DFT results

In2Cr3O8 (C2/m) by r2SCAN+rVV10 -> shear modulus 67 GPa, Young's modulus 181 GPa
Sr3TcN3 (R-3) by r2SCAN meta-GGA -> colour CIELAB (L*) 52, colour CIELAB (a*) 6, colour CIELAB (b*) -8, colour CIELAB (C*) 10
LaPt2Al5 (Immm) by r2SCAN meta-GGA -> energy of formation -0.97 eV per atom
La2CoSb4 (P-4m2) by r2SCAN meta-GGA -> net moment 0.00 μB per atom
FrK2As (P63cm) by HSE06 hybrid DFT -> calculated band gap 0.31 eV
brookite titanium(IV) oxide (Pbca), uniaxially strained by +0.8% along [001] by DFT (PBEsol) -> lowest optical phonon at the zone centre (negative if imaginary) 118.9 cm⁻¹, mean electronic relative permittivity 7.051, long-wavelength refractive index (mean over directions) 2.655 [experiment: unstrained TiO2 (brookite, Pbca): refractive index 2.637 (at 589 nm, mean over optical directions); unstrained TiO2 (rutile, P42/mnm): electronic permittivity 7.3 (square of refractive index)]
Rb3NaZn2F9 (P-3m1) by r2SCAN meta-GGA -> calculated band gap 0.00 eV
La4Si2O7Se3 (I4_1/amd), Se-site vacancy (V_Se), Wyckoff site 4a, x = 0, y = 0.75, z = 0.12 by HSE06 hybrid DFT (remark: further charges may be stable) -> transition level above valence band (+2/+1) 2.16 eV, transition level below conduction band (+2/+1) 1.17 eV, transition level above valence band (+1/0) 2.89 eV, transition level below conduction band (+1/0) 0.44 eV
ZrTi2AgN (P4/mmm), uniaxially strained by -1% along [110] by r2SCAN meta-GGA -> lowest optical phonon at the zone centre (negative if imaginary) 120.7 cm⁻¹
rhombohedral KSmS2(10-14)/monoclinic HfS3(001) by r2SCAN+rVV10 -> work of separation 0.302 J/m², shortest distance across 3.29 Å, interface dipole -0.0763 eV
MgV2Rh9 (P4/mmm) by r2SCAN meta-GGA -> bulk modulus 239 GPa
SnPbGe2 (Pmc21) by AM05 -> energy of formation 0.18 eV per atom